MgHgS2 (P-4m2) (-3% uniaxial strain along [100]) was studied in PET-OMAD-S (machine-learned potential), where its softest optical mode frequency at q = 0 (negative if unstable) equals 48.26 cm-1. Within hybrid DFT (HSE06), TiRhPtAl (I$\bar{4}$m2) is found to have a softest optical mode frequency at q = 0 (negative if unstable) of 98.36 cm-1. Within DFT (r2SCAN), LuHOSe (P2$_{1}$/m) is found to have a softest optical mode frequency at q = 0 (negative if unstable) of 72.95 cm-1, an average high-frequency dielectric constant of 5.125 and a long-wavelength refractive index n$_{∞}$ averaged over polarisation directions of 2.264. BaRh$_{2}$Sn (R$\bar{3}$m) (-1.5% [0001] uniaxial strain) was studied in PET-OMAD-S (machine-learned potential), where its softest optical mode frequency at q = 0 (negative if unstable) equals 65.72 cm-1. SrMg$_{2}$Au (Cmcm) was studied in MACE-MPA-0 (machine-learned potential), where its softest optical mode frequency at q = 0 (negative if unstable) equals 46.65 cm-1. YAgS2 (C2) was studied in PET-OMAD-S (machine-learned potential), where its softest optical mode frequency at q = 0 (negative if unstable) equals 58.24 cm-1. NbW$_{2}$Mo$_{9}$ (Immm) ((010) biaxial strain, ε = +1.5%) was studied in DFT (r2SCAN), where its softest optical mode frequency at q = 0 (negative if unstable) equals 134.6 cm-1. CaCuZn (Imma) was studied in DFT (PBEsol), where its softest optical mode frequency at q = 0 (negative if unstable) equals 102.4 cm-1, its electron-phonon coupling constant λ equals 0.425 and its electronic mean free path at T = 300 K equals 7.304 nm. Co2NiSn4 (R-3m) was studied in hybrid DFT (HSE06), where its softest optical mode frequency at q = 0 (negative if unstable) equals 94.91 cm-1. Within PET-OMat-S (machine-learned potential), La$_{2}$NiTe (R$\bar{3}$m) (cell parameters taken from La$_{2}$PtTe) is found to have a softest optical mode frequency at q = 0 (negative if unstable) of 56.36 cm-1. Cd$_{4}$Zn$_{2}$S$_{3}$Se$_{3}$ (P3m1) was studied in DFT (r2SCAN), where its softest optical mode frequency at q = 0 (negative if unstable) equals 23.56 cm-1. HfTiVN$_{4}$ (Cmc2$_{1}$) was studied in PET-OMat-S (machine-learned potential), where its softest optical mode frequency at q = 0 (negative if unstable) equals 72.96 cm-1. ScHBr$_{2}$ (P6$_{3}$/mmc) was studied in vdW-DF-C09, where its softest optical mode frequency at q = 0 (negative if unstable) equals 26.62 cm-1. Ta$_{2}$Ru$_{2}$IrCo$_{3}$ (C2/m) was studied in PET-OMat-S (machine-learned potential), where its softest optical mode frequency at q = 0 (negative if unstable) equals 74.93 cm-1. GaBiS$_{4}$ (Cmmm) was studied in SevenNet-l3i5 (machine-learned potential), where its softest optical mode frequency at q = 0 (negative if unstable) equals -74.14 cm-1. Within DFT (r2SCAN), IrInS (Pmn2$_{1}$) is found to have a softest optical mode frequency at q = 0 (negative if unstable) of 69.92 cm-1, a directionally averaged lattice thermal conductivity κ$_{L}$ at 300 K of 11.98 W/(m K) and a direction-averaged lattice contribution to the thermal conductivity at 300 K with every element isotopically pure of 12.28 W/(m K).